Calculated properties

AgCuAl2S4 (silver copper aluminum sulfide) [I-42m, tetragonal]; HSE06; ΔEf -0.90 eV per atom